Calculated properties

With DFT-r2SCAN, we obtain for Sc$_3$YS$_8$ [P1] a mean Sc–neighbor distance (7 nearest neighbors) of 2.674 angstrom.